We ran PET-OMAD-S (machine-learned potential) on TiSi3O8 (P2/m) and found that its unit cell volume (Z = 1) is 101.5 Å³. We ran r2SCAN meta-GGA on CrAsO4 (Cmcm) (remark: not the ground state) and found that its unit cell volume is 267.5 Å³, its number of formula units Z is 4 and its volume per atom is 11.15 Å³. We ran r2SCAN meta-GGA on rock-salt PaAs and found that its unit cell volume (8 atoms) is 193.3 Å³. We ran r2SCAN meta-GGA on perovskite CaRhO3 (Pnma) and found that its unit cell volume is 225.2 Å³ and its number of formula units Z is 4. When In3P2As (P3m1) is calculated with DFT-LDA, the unit cell volume is 152.8 Å³ and the number of formula units Z is 1. We ran optB86b-vdW on PbTaF9 (C2/c) and found that its unit cell volume (Z = 4) is 642.4 Å³. When BiSe (Fm-3m) is calculated with PBE+D3(BJ), the unit cell volume (8 atoms) is 224.6 Å³. We ran SevenNet-l3i5+D3(BJ) (machine-learned potential) on C16H22Br6F2N2Sn (P-1) and found that its unit cell volume (49 atoms) is 587.2 Å³. When Tl3AsSe2S (Cm) is calculated with PET-OMAD-S (machine-learned potential), the unit cell volume is 378.4 Å³ and the number of atoms in the cell is 14. When V8Ge (I4/mmm) is calculated with SevenNet-0 (machine-learned potential), the unit cell volume (18 atoms) is 245.9 Å³. When Nb2CTi (R-3m) is calculated with r2SCAN meta-GGA, the unit cell volume (hexagonal axes, Z = 3) is 181.7 Å³. We ran r2SCAN meta-GGA on Mo8Cr (I4/mmm) and found that its unit cell volume is 273.6 Å³ and its number of formula units Z is 2. We ran revPBE on Lu5Ge3 (P63/mcm) and found that its unit cell volume (Z = 2) is 378.7 Å³. When CoAl (P6/mmm) is calculated with DFT (PBEsol), the unit cell volume is 81.74 Å³, the number of formula units Z is 3 and the volume per atom is 13.62 Å³. We ran r2SCAN meta-GGA on MgAl2GeN4 (Amm2) and found that its unit cell volume is 178.0 Å³ and its number of formula units Z is 2. When Ag7Ni2 (Fmmm) is calculated with r2SCAN meta-GGA, the unit cell volume is 566.7 Å³ and the number of atoms in the cell is 36. When NbWTe4 (Pmn21) is calculated with DFT-LDA, the unit cell volume (Z = 2) is 299.4 Å³. When MoSbBi (I4/mmm) is calculated with r2SCAN+D3(BJ), the unit cell volume is 301.3 Å³, the number of formula units Z is 4 and the volume per atom is 25.11 Å³. We ran MACE-MPA-0 (machine-learned potential) on ScAlO3 (Cm) and found that its unit cell volume is 216.6 Å³, its number of atoms in the cell is 20 and its volume per atom is 10.83 Å³. When LiNbO3-type MgSiO3 is calculated with DFT-LDA, the unit cell volume (hexagonal axes, 30 atoms) is 246.0 Å³ and the volume per atom is 8.201 Å³. We ran MACE-MPA-0 (machine-learned potential) on Pt2Fe3 (Immm) and found that its unit cell volume (10 atoms) is 137.0 Å³. When ScTiNi14 (P4/mmm) is calculated with r2SCAN meta-GGA, the unit cell volume (Z = 1) is 179.7 Å³. We ran DFT (PBEsol) on α-quartz SiO2 and found that its unit cell volume (Z = 3) is 116.1 Å³. We ran r2SCAN-L on BaMo3Te3 (P63/m) and found that its unit cell volume (14 atoms) is 370.9 Å³.